Calculated properties

Q: What does the Boltzmann equation for a metal (on r2SCAN's electron-phonon coupling, with PBEsol's spin-orbit correction) give for Rh3AlBi2 [P-62m] (spin-orbit: if heavy)?
A: The phonon-limited resistivity at 300 K in r2SCAN, with any correction for spin-orbit coupling is 26.05 μΩ cm, the phonon-limited resistivity at 300 K along the best direction in r2SCAN, with any correction for spin-orbit coupling is 9.91 μΩ cm, the ratio of the highest to the lowest resistivity by direction in r2SCAN, with any correction for spin-orbit coupling is 14.13, the mean free path of electrons at 300 K in r2SCAN, with any correction for spin-orbit coupling is 5.3 nm, the Drude lifetime of the electrons at 300 K in r2SCAN, with any correction for spin-orbit coupling is 8.6 fs and the resistivity at 300 K of a square wire 8 nm wide in r2SCAN, with any correction for spin-orbit coupling is 11.8 μΩ cm.